Calculated properties

At the r2SCAN+U level, Fr₂NaNpCl₆ [Fm3̄m] shows a magnetic moment per formula unit of 4.0 μB. According to r²SCAN, Hf₅TaCo₆ [Immm] has a net magnetic moment per f.u. of 6.70 μB. At the PBE+U level, KCoGe₃O₈ [C2] shows a net moment per formula unit of 0.00 μB. At the HSE12 level, Ti₂ZrCoRh₂ [I4mm] shows a total spin moment of 0.33 μB/formula unit. At the rev-vdW-DF2 level, Tc₂N [P6₃/mmc] shows a total spin moment of 0.00 μB per formula unit. According to HSE06, HfSnO4 [Pnc2] has a total magnetic moment of 0.00 μB per formula unit. At the r²SCAN level, CaTiVIr₂ [I4̄m2] shows a magnetic moment of 0.00 μB per formula unit. According to r²SCAN, Nb₄O [I4/mmm] has a net moment of 0.00 μB/formula unit.